[DFT-PBE] 1T'-tantalum ditelluride in C2/m: mass per unit volume = 8.63 g cm⁻³, energy relative to competing phases = -32 meV atom⁻¹, cohesive energy of the solid = 4.68 eV per atom, density of states at the Fermi energy = 0.37 per eV per atom [experiment: density = 9.16 g/cm³ (monoclinic)]
[r²SCAN+rVV10] strontium selenogallate (SrGa2Se4) in I422: mass per unit volume = 4.88 g cm⁻³, energy relative to competing phases = 20 meV atom⁻¹, cohesive energy of the solid = 3.90 eV per atom
[r²SCAN+rVV10] SrCl2 in P4/nmm: mass per unit volume = 3.34 g cm⁻³, energy relative to competing phases = 68 meV atom⁻¹, cohesive energy of the solid = 4.39 eV per atom [experiment: SrCl2 (Fm-3m): density = 3.05 g/cm³ (given as specific gravity), cohesive energy = 4.23 eV per atom (heats of formation)]
[DFT-r2SCAN] Ba2Sr48Zn21 in P2/m: mass per unit volume = 3.29 g cm⁻³, energy relative to competing phases = 32 meV atom⁻¹, cohesive energy of the solid = 1.80 eV per atom, density of states at the Fermi energy = 1.03 per eV per atom
[DFT-r2SCAN] Zr2Au in I4/mmm: mass per unit volume = 9.93 g cm⁻³, energy relative to competing phases = -2 meV atom⁻¹, cohesive energy of the solid = 5.39 eV per atom, density of states at the Fermi energy = 0.42 per eV per atom
[r²SCAN+U] NbVF6 in P-1: mass per unit volume = 3.70 g cm⁻³
[DFT-r2SCAN] TiFe2P2 in Pnma: mass per unit volume = 6.20 g cm⁻³, energy relative to competing phases = 115 meV atom⁻¹, cohesive energy of the solid = 4.81 eV per atom
[DFT-r2SCAN] CaMg2Ag2Ge3 in P-4m2: mass per unit volume = 5.23 g cm⁻³, cohesive energy of the solid = 3.16 eV per atom, density of states at the Fermi energy = 0.31 per eV per atom
[DFT-r2SCAN] K2NaPuF6 in Fm-3m: mass per unit volume = 4.27 g cm⁻³, energy relative to competing phases = 93 meV atom⁻¹, cohesive energy of the solid = 4.49 eV per atom
[DFT-r2SCAN] Hf2BTe MAX phase: mass per unit volume = 11.00 g cm⁻³, energy relative to competing phases = -27 meV atom⁻¹, cohesive energy of the solid = 6.16 eV per atom, density of states at the Fermi energy = 0.47 per eV per atom
[DFT-r2SCAN] KBaBi6 in Fm-3m: mass per unit volume = 8.96 g cm⁻³, energy relative to competing phases = 109 meV atom⁻¹, cohesive energy of the solid = 2.40 eV per atom, density of states at the Fermi energy = 0.57 per eV per atom
[DFT-PBEsol] Na4BrF3 in Pm-3m: mass per unit volume = 2.804 g cm⁻³, average nearest-neighbor distance = 2.568 angstrom, lattice parameter a = 5.136 angstrom, avg. distance from F to its 6 NNs = 2.568 angstrom, avg. distance from Br to its 6 NNs = 2.568 angstrom
[r²SCAN+D4] C3H6PN in P1: mass per unit volume = 1.18 g cm⁻³, energy relative to competing phases = 251 meV atom⁻¹
[DFT-r2SCAN] Cs2H17 in P3: mass per unit volume = 1.64 g cm⁻³, energy relative to competing phases = 22 meV atom⁻¹, cohesive energy of the solid = 2.19 eV per atom
[DFT-r2SCAN] LaAlF6 in Fm-3m: mass per unit volume = 3.27 g cm⁻³, energy relative to competing phases = 88 meV atom⁻¹, cohesive energy of the solid = 5.70 eV per atom
[DFT-r2SCAN] LiFe2F6 in R3: mass per unit volume = 3.71 g cm⁻³, energy relative to competing phases = 37 meV atom⁻¹, cohesive energy of the solid = 4.47 eV per atom, density of states at the Fermi energy = 0.37 per eV per atom
[DFT-r2SCAN] SrZn2Sb2 in P-3m1: mass per unit volume = 5.63 g cm⁻³, energy relative to competing phases = -42 meV atom⁻¹, cohesive energy of the solid = 2.57 eV per atom
[DFT-r2SCAN] YAlGe in Cmcm: mass per unit volume = 5.15 g cm⁻³, energy relative to competing phases = -27 meV atom⁻¹, cohesive energy of the solid = 4.59 eV per atom, density of states at the Fermi energy = 0.26 per eV per atom
[DFT-r2SCAN] Cu3AsS4 in P-43m: mass per unit volume = 4.50 g cm⁻³, cohesive energy of the solid = 3.57 eV per atom, density of states at the Fermi energy = 0.24 per eV per atom [experiment: Cu3AsS4 (enargite, Pmn21): density = 4.4 g/cm³ (mineral, specific gravity)]
[DFT-r2SCAN] Zr3Be5Zn in Amm2: mass per unit volume = 4.99 g cm⁻³, cohesive energy of the solid = 4.38 eV per atom, density of states at the Fermi energy = 0.567 per eV per atom
[DFT-PBE] PrAl2Si2 in P-3m1: mass per unit volume = 3.89 g cm⁻³, energy relative to competing phases = 11 meV atom⁻¹, density of states at the Fermi energy = 0.36 per eV per atom
[r²SCAN+U] KTlCo2O4 in I-4: mass per unit volume = 5.77 g cm⁻³
[DFT-r2SCAN] RbAgPO4 in P2/c: mass per unit volume = 3.93 g cm⁻³, cohesive energy of the solid = 4.41 eV per atom
[HSEsol] rubidium auride (RbAu) in P63/mmc: mass per unit volume = 6.49 g cm⁻³ [experiment: RbAu (CsCl type, Pm-3m): density = 6.78 g/cm³]
[r²SCAN+rVV10] LiBeBN2 in Cmme: mass per unit volume = 1.85 g cm⁻³, energy relative to competing phases = 93 meV atom⁻¹, cohesive energy of the solid = 5.38 eV per atom
[DFT-r2SCAN] LiScCl3 in C2/c: mass per unit volume = 2.49 g cm⁻³, cohesive energy of the solid = 4.02 eV per atom
[DFT-r2SCAN] Pa2Ni in I4/mcm: mass per unit volume = 14.21 g cm⁻³, energy relative to competing phases = 8 meV atom⁻¹, cohesive energy of the solid = 6.01 eV per atom, density of states at the Fermi energy = 1.42 per eV per atom
[r²SCAN+D4] Ti2OTe2 in I4/mmm: mass per unit volume = 5.37 g cm⁻³, density of states at the Fermi energy = 0.36 per eV per atom
[DFT-PBE] Li2V5F12 in R-3: mass per unit volume = 3.64 g cm⁻³, cohesive energy of the solid = 4.86 eV per atom
[r²SCAN+rVV10] Cs3Ba2SbBr4 in R-3m: mass per unit volume = 4.14 g cm⁻³, energy relative to competing phases = 40 meV atom⁻¹, cohesive energy of the solid = 3.48 eV per atom
[r²SCAN+rVV10] CsFeO2 in P212121: mass per unit volume = 5.07 g cm⁻³, cohesive energy of the solid = 4.69 eV per atom
[DFT-r2SCAN] Os3Al2 in I4/mmm: mass per unit volume = 15.28 g cm⁻³, energy relative to competing phases = 65 meV atom⁻¹, cohesive energy of the solid = 6.62 eV per atom, density of states at the Fermi energy = 0.58 per eV per atom